{"formula": "Nb (100) on top of monoclinic HfZrO₄ (001) [ferroelectric hafnia (100)]", "xc": "r2SCAN+rVV10", "minimum interfacial distance [angstrom]": 2.10, "interface dipole [eV]": -0.19}
{"formula": "MgMnO3", "sg": "R-3", "case": "(10-17) surface", "xc": "r2SCAN+U", "surface formation energy [J m-2]": 1.38}
{"formula": "pyrochlore bismuth tin oxide", "sg": "Fd3̄m", "xc": "HSE06 with spin-orbit coupling", "theoretical bandgap energy [eV]": 3.36, "expt.": "Bi2Sn2O7 (phase not stated): optical gap = 2.75 eV (Tauc plot, hydrothermal powder, UV-vis diffuse reflectance)"}
{"formula": "Na2In2GeS6", "sg": "Cc", "xc": "r2SCAN+rVV10", "E(VB) − E(VB−1) [eV]": 0.02}
{"formula": "BiInS", "sg": "C2/m", "xc": "r2SCAN with spin–orbit coupling", "remark": "The undoped crystal's own electrons and holes change the coefficient by 10 μV/K or more up to 10¹⁹ per cm³ at 600 K and up to 10¹⁹ at 900 K, and the second set's often at heavier doping and lower temperature too. Those values hang on the gap, and on giving electrons and holes the same relaxation time. r2SCAN usually makes a gap too narrow. HSE06 gives these bands a gap of 0.41 eV", "Seebeck coefficient S of the undoped material at 300 K along the principal axis of lowest conductivity [μV/K]": -440, "Seebeck coefficient S of the undoped material at 600 K along the principal axis of lowest conductivity [μV/K]": -217, "Seebeck coefficient S of the undoped material at 900 K along the principal axis of lowest conductivity [μV/K]": -167}
{"formula": "monoclinic lithium dimolybdate", "sg": "C2/c", "xc": "r2SCAN+U+rVV10", "ρ [g/cm^3]": 3.57, "energy relative to competing phases [meV atom⁻¹]": 24}
{"formula": "monoclinic MgPb₂I₆", "sg": "C2/m", "case": "-3% [010] uniaxial strain", "xc": "HSE12s", "theoretical bandgap energy [eV]": 3.06}
{"formula": "C8H16CuN8Pt", "sg": "P-1", "xc": "r2SCAN+rVV10", "mean local plus induced spin moment per Cu atom [μB]": 1}
{"formula": "Co2MnSn", "sg": "Fm-3m", "case": "(210) surface", "xc": "r²SCAN", "vacuum work function [eV]": 4.22}
{"formula": "a-Si-Al-B-Sr-O-N (cation ratio Si:Al:B:Sr = 58:15:14:13, N/(N+O) = 0.58)", "xc": "r2SCAN+rVV10", "remark": "a learned potential made the glass", "harmonic specific heat at 100 K [J/(g K)]": 0.209, "harmonic specific heat at 150 K [J/(g K)]": 0.342, "harmonic specific heat at 200 K [J/(g K)]": 0.461, "harmonic specific heat at 250 K [J/(g K)]": 0.563, "harmonic specific heat at 300 K [J/(g K)]": 0.649, "harmonic specific heat at 400 K [J/(g K)]": 0.777}
{"formula": "orthorhombic SrAl₄Ga₂", "sg": "Pmm2", "xc": "PBEsol", "formation energy per atom [eV/atom]": -0.14}
{"formula": "trigonal TeSbCl", "sg": "P3m1", "xc": "MACE-MPA-0+D3(BJ) (machine-learned potential)", "V/N [Å^3/atom]": 32.0}
{"formula": "RbY(TeO3)2", "sg": "Pnma", "xc": "optB86b-vdW", "formation energy per atom [eV/atom]": -2.02}
{"formula": "Sc5InSi2", "sg": "I4/mcm", "xc": "r²SCAN", "electronic density of states at the Fermi level N(EF) [per eV per atom]": 0.68}
{"formula": "P63/mmc InGaO3(11-20) on F-43m GaAs(110)", "xc": "r2SCAN+rVV10", "ideal work of separation [J m-2]": 1.09, "minimum interfacial distance [angstrom]": 1.82, "interface dipole [eV]": -0.910}
{"formula": "monoclinic AgIn₅Sn", "sg": "C2/c", "xc": "r²SCAN", "ρλ product along the least favorable axis [×10⁻¹⁶ Ω m²]": 15.2}
{"formula": "monoclinic Na₂LaBiTe₄", "sg": "P2/m", "xc": "r2SCAN with spin–orbit coupling", "valence-band spin-splitting energy [meV]": 0.00, "linear spin-splitting coefficient for holes [eV Å]": 0.00, "spin splitting ΔCB [meV]": 0.00, "conduction-band spin-splitting coefficient α [eV Å]": 0.00}
{"formula": "SiSe2", "sg": "P21/c", "case": "interstitial Si", "xc": "HSE06", "transition level (0/2+) above Ev [eV]": 1.14, "transition level (0/2+) below Ec [eV]": 2.10, "acceptor level (-/0) above Ev [eV]": 2.63, "acceptor level (-/0) below Ec [eV]": 0.62, "double acceptor level (2-/-) above Ev [eV]": 2.80, "double acceptor level (2-/-) below Ec [eV]": 0.44}
{"formula": "BaCaAg2Zn2", "sg": "P-3m1", "xc": "r²SCAN", "magnitude of the Ca quadrupole coupling constant [MHz]": 0.851, "frequency of the uppermost Ca NQR line [MHz]": 0.182, "zz component of the Ag electric-field-gradient tensor in its principal axis system [×10²¹ V/m²]": 6.11, "silver electric field gradient (EFG) asymmetry parameter": 0.00, "zz component of the Zn electric-field-gradient tensor in its principal axis system [×10²¹ V/m²]": 4.99, "zinc electric field gradient (EFG) asymmetry parameter": 0.00}
{"formula": "hexagonal Y₃Pd₃Al₂", "sg": "P6₃/mcm", "xc": "r²SCAN", "electronic density of states at the Fermi level N(EF) [per eV per atom]": 0.58}
{"formula": "ScNiRhCu", "sg": "Pmmm", "xc": "r²SCAN", "400–700 nm absorption cross section per volume of a sphere in water in the small-particle limit [μm²/μm³]": 10, "700–1350 nm absorption cross section per volume of a sphere in water in the small-particle limit [μm²/μm³]": 4.0}
{"formula": "BaAg3Ga", "sg": "Imma", "xc": "r²SCAN", "zz component of the Ba electric-field-gradient tensor in its principal axis system [×10²¹ V/m²]": 3.20, "barium electric field gradient (EFG) asymmetry parameter": 0.96, "magnitude of the Ba quadrupole coupling constant [MHz]": 18.3, "frequency of the uppermost Ba NQR line [MHz]": 10.5, "zz component of the Ga electric-field-gradient tensor in its principal axis system [×10²¹ V/m²]": 4.23, "gallium electric field gradient (EFG) asymmetry parameter": 0.30}
{"formula": "orthorhombic IrCu₂Al₃", "sg": "Cmmm", "xc": "PBEsol", "electronic DOS in a window of about ±0.2 eV centered on the Fermi energy [states/eV per atom]": 0.241, "Hill shear modulus [GPa]": 66.66, "Hill-averaged Young's modulus [GPa]": 176.7, "ħω_p (directional average) [eV]": 5.341, "direction-averaged resistivity scaling figure of merit (ρ0λ) [10⁻¹⁶ Ω m²]": 14.19, "Poisson's ratio (Voigt–Reuss–Hill average)": 0.325}
{"formula": "tetragonal RbMnP", "sg": "P4/nmm", "xc": "r2SCAN+rVV10", "me* [mₑ]": 1.20}
{"formula": "C2H4N2S2", "sg": "P21/c", "case": "at 1 GPa", "xc": "HSE06+D3(BJ)", "me* [mₑ]": 1.33}
{"formula": "cubic Mg₃InN", "sg": "Pm3̄m", "xc": "r²SCAN", "formation energy per atom [eV/atom]": -0.43}
{"formula": "tetragonal TiIn₂C", "sg": "I4/mmm", "xc": "r²SCAN", "net magnetic moment μ [μB per atom]": 0.00}
{"formula": "orthorhombic Sr₂PdZnGa₂", "sg": "Ibam", "xc": "r²SCAN", "400–700 nm absorption cross section per volume of a sphere in water in the small-particle limit [μm²/μm³]": 28, "700–1350 nm absorption cross section per volume of a sphere in water in the small-particle limit [μm²/μm³]": 6.3}
{"formula": "tetragonal ordered Rb₀.₅Li₀.₅Cl", "sg": "P4/nmm", "xc": "r2SCAN+D3(BJ)", "formation energy per atom [eV/atom]": -2.21}
{"formula": "AlB2-type TiB2", "sg": "P6/mmm", "case": "+2.4% biaxial strain in the (10-10) plane, other dimensions held", "xc": "HSEsol", "frequency of the lowest Γ-point optical mode (negative values denote imaginary frequencies) [1/cm]": 497.6}
{"formula": "Ni8Zn", "sg": "I4/mmm", "xc": "r²SCAN", "C11 [GPa]": 362, "C12 [GPa]": 88.3, "C13 [GPa]": 170, "C33 [GPa]": 287, "C44 [GPa]": 136, "C66 [GPa]": 55.6}
{"formula": "tetragonal KPb₂I₅", "sg": "I4/mcm", "xc": "r2SCAN+rVV10", "formation energy per atom [eV/atom]": -0.97}